Q: What does DD-r²SCANH give for C₇H₁₀O₅ in P2₁?
A: The theoretical min. direct gap is 9.317 eV.

Q: What does HSE06+D3 give for SrZrSe₃ in Pnma?
A: The theoretical band-gap energy is 0.6 eV.